Compound, Space group, Functional, Remark, Conduction-band effective mass [m0]
Pb₂MnWO₆, "Fm-3m, No. 225", r2SCAN+U, -, 1.20
Tb3DyN4, Pm-3m, DFT (r2SCAN), -, 0.18
MnAl₂TiO₆, "R3, No. 146", HISS, not the ground state; doubtful, 3.87
K₂SrP₂O₇, "P2₁/c, No. 14", DFT (r2SCAN), -, 0.52